DFT results

With r2SCAN, we obtain for TaRh (P4/nmm, #129) a volume of the unit cell of 64.30 Å³ and a number of formula units Z of 2.